Computed values

## trigonal HgZn5Se4Te2 (P31m, no. 157)
HSE06 results
conventional cell volume: 311.9 Å³
number of atoms in the cell: 12

## Cu3Au-type MnNi3
MACE-MPA-0 (machine-learned potential) results
conventional cell volume (Z = 1): 45.77 Å³

## RhPt2Cd (C2/m)
HSEsol results
conventional cell volume (Z = 2): 120.5 Å³
volume per atom: 15.06 Å³

## monoclinic RbCaVO4 (P21/m, no. 11)
r²SCAN results
conventional cell volume: 244.9 Å³
number of formula units Z: 2

## Sr2ZrPbO6 (P4/mmm)
PBE results
conventional cell volume (Z = 1): 152.9 Å³

## trigonal MgGeO2 (P3m1, no. 156)
PBEsol results
conventional cell volume: 170.1 Å³
number of formula units Z: 3
volume per atom: 14.17 Å³

## GeC2O6 (C222)
r²SCAN results
conventional cell volume: 188.7 Å³
number of formula units Z: 2

## orthorhombic Ti3WO8 (Immm, no. 71)
PBEsol results
remark: doubtful
conventional cell volume (24 atoms): 254.1 Å³

## orthorhombic HfSiC2 (Pmm2, no. 25)
LDA results
conventional cell volume: 48.01 Å³
number of formula units Z: 1
volume per atom: 12.00 Å³

## cubic trizirconium tetranitride (I-43d, no. 220)
LDA results
conventional cell volume (Z = 4): 420.7 Å³
volume per atom: 15.03 Å³

## trigonal NbTi2O6 (P-3m1, no. 164)
PBE results
conventional cell volume: 88.36 Å³
number of formula units Z: 1

## hexagonal Cr3Mn3Pt2 (P-6m2, no. 187)
MACE-MPA-0 (machine-learned potential) results
conventional cell volume (Z = 1): 105.7 Å³

## TiNb4Pt3 (Cmmm)
r²SCAN results
conventional cell volume (Z = 2): 263.3 Å³

## orthorhombic Hf2Al (Cmcm, no. 63)
HSE06 results
conventional cell volume (12 atoms): 242.0 Å³

## trigonal KTa(PO4)2 (P-3, no. 147)
r²SCAN results
conventional cell volume: 179.9 Å³
number of formula units Z: 1
volume per atom: 14.99 Å³

## rhombohedral ordered Hg0.5Zn0.5Te (R3m, no. 160)
LDA results
conventional cell volume (hexagonal axes, 12 atoms): 363.2 Å³

## monoclinic Ba2CoFeO6 (C2/m, no. 12)
r2SCAN+U results
conventional cell volume (40 atoms): 547.6 Å³
volume per atom: 13.69 Å³

## monoclinic CdFe2Al2O7 (C2/c, no. 15)
PBE+U results
conventional cell volume (Z = 4): 647.5 Å³

## rhombohedral YCuF6 (R-3, no. 148)
PBEsol results
conventional cell volume (hexagonal axes, Z = 3): 333.5 Å³

## Hf2Te5 (P21/m)
r2SCAN+rVV10 results
conventional cell volume: 428.3 Å³
number of atoms in the cell: 14

## monoclinic platinum dibismuthide (C2/m, no. 12)
r²SCAN results
conventional cell volume (Z = 4): 314.6 Å³

## orthorhombic ScIn2N3 (Immm, no. 71)
PET-OMat-S (machine-learned potential) results
conventional cell volume (Z = 2): 150.8 Å³
volume per atom: 12.56 Å³

## hexagonal silicon(IV) oxide (P6222, no. 180)
CHGNet 0.3.0 (machine-learned potential) results
conventional cell volume: 126.5 Å³
number of atoms in the cell: 9
volume per atom: 14.06 Å³

## SrBi2Sb (P4/mmm)
r2SCAN+rVV10 results
conventional cell volume: 122.7 Å³
number of atoms in the cell: 4